First-principles data

crystal; space group; functional; remark; result
LuScTaNbO8; P2; SevenNet-0 (machine-learned potential); -; unit-cell volume (12 atoms) 148.6 Å³
MoPt4; No. 139; DFT-PBEsol; -; "unit cell volume 149.6 Å³; number of formula units Z 2"
Al2GeS; No. 122; DFT-HSE06; -; conventional cell volume (16 atoms) 351.2 Å³
Na2LiBa4AgTe4F4; No. 16; DFT-r2SCAN; -; volume of the unit cell (16 atoms) 420.3 Å³
ordered GaP0.5Sb0.5; No. 8; DFT (LDA); -; conventional cell volume (8 atoms) 152.4 Å³
Mg3SiS2F6; No. 164; r2SCAN+D3(BJ); -; volume of the conventional unit cell (Z = 1) 153.8 Å³
anti-CdI2-type Ti2O; P-3m1; DFT-r2SCAN; -; "volume of the unit cell 36.45 Å³; number of formula units Z 1"
InGa2YN4; No. 156; PET-MAD-S 1.6 (machine-learned potential); -; volume of the conventional unit cell (8 atoms) 112.6 Å³
Mn2CuSi; No. 123; PET-OMat-S (machine-learned potential); -; "unit cell volume 48.01 Å³; number of formula units Z 1"
Sc2AlN3; No. 71; DFT-PBE; -; "volume of the conventional unit cell 126.6 Å³; number of formula units Z 2"
Rb4Nd3ErO8; No. 166; DFT-r2SCAN; -; "volume of the conventional unit cell (hexagonal axes) 878.9 Å³; number of atoms in the cell 48; volume per atom 18.31 Å³"
calcium hexafluoroplumbate (CaPbF6); No. 148; SevenNet-0 (machine-learned potential); doubtful: it relaxed to a cell whose proportions differ from the given one's by over 8%; "volume of the conventional unit cell (hexagonal axes) 460.3 Å³; number of atoms in the cell 24"
MgCd4Te5; No. 119; r2SCAN+rVV10; -; "unit cell volume 687.8 Å³; number of formula units Z 2"
Pd4Be3Al; No. 229; DFT-r2SCAN; -; volume of the unit cell (Z = 2) 192.8 Å³
Ga8NP7; No. 115; GFN1-xTB (tight binding); -; unit-cell volume (Z = 1) 340.1 Å³
Al2ZrN2; R-3m; optB88-vdW; -; "unit cell volume (hexagonal axes) 176.6 Å³; number of formula units Z 3; volume per atom 11.77 Å³"
Fe14CoNi; No. 139; SevenNet-0 (machine-learned potential); -; "volume of the unit cell 367.9 Å³; number of formula units Z 2"
Al4N3P; No. 25; DFT-r2SCAN; -; "cell volume V 99.14 Å³; number of atoms in the cell 8"
CaAl2; No. 166; DFT (LDA); doubtful: it relaxed to a cell whose proportions differ from the given one's by over 8%; "volume of the unit cell (hexagonal axes, Z = 3) 200.4 Å³; volume per atom 22.27 Å³"
LiNbO3-type zinc metagermanate; No. 161; DFT (LDA); -; volume of the conventional unit cell (hexagonal axes, Z = 6) 278.0 Å³
AlBN2; P3m1; MACE-MPA-0 (machine-learned potential); -; "conventional cell volume 66.03 Å³; number of atoms in the cell 8"
InAsS; P21/m; r2SCAN+rVV10; -; "unit cell volume (Z = 2) 130.3 Å³; volume per atom 21.72 Å³"
Sc2GaAlN4; No. 12; MS0; -; "cell volume 162.9 Å³; number of formula units Z 2"
LaHg2; No. 191; DFT-r2SCAN; -; "unit cell volume 79.72 Å³; number of atoms in the cell 3"
Al5BN6; No. 157; DFT-PBEsol; -; "cell volume 115.2 Å³; number of atoms in the cell 12"
WCo; No. 123; DFT (LDA); -; volume of the unit cell (2 atoms) 24.83 Å³
La2B3C2; No. 65; DFT-r2SCAN; -; "cell volume V 198.0 Å³; number of formula units Z 2; volume per atom 14.14 Å³"
Ni3NCl3; No. 221; PW91+U; -; "cell volume V (7 atoms) 93.68 Å³; volume per atom 13.38 Å³"
NbNi15Si24; P3m1; DFT-r2SCAN; -; unit cell volume (40 atoms) 528.8 Å³
rhodium vanadate (RhVO4); No. 62; DFT (LDA); -; cell volume V (24 atoms) 277.2 Å³
Zr7W2Ge2C8; No. 194; DFT-r2SCAN; -; unit cell volume (38 atoms) 513.0 Å³
Ca2CdZnO4; No. 123; PBE+D3(BJ); -; "unit cell volume 102.2 Å³; number of formula units Z 1"